DFT results

## Rb2NiPd2O6 (space group No. 12)
r²SCAN+U results
energy separation to the next valence band of the same spin: 0.00 eV

## Na3NpSb2Se6 (space group No. 12)
r²SCAN+rVV10 results
energy separation to the next valence band of the same spin: 0.07 eV

## Bi2CoO3(SO4) (space group Pbcm)
r²SCAN+U+rVV10 results
energy separation to the next valence band of the same spin: 0.00 eV

## CaCeInCl6 (space group No. 163)
r²SCAN+U results
energy separation to the next valence band of the same spin: 0.00 eV
energy spacing ΔE between the α- and β-spin valence-band tops: 0.59 eV